Simulation summary

HSE06 predicts that CeOI2 (R3m, #160) has a calculated least direct gap of 0.93 eV, a calculated band gap with spin-orbit coupling of 0.51 eV and a calculated least direct gap with spin-orbit coupling of 0.56 eV. HSE06 gives C-type erbium disilicate (remark: 4f levels left out) a calculated least direct gap of 6.59 eV and a calculated band gap with spin-orbit coupling of 6.58 eV.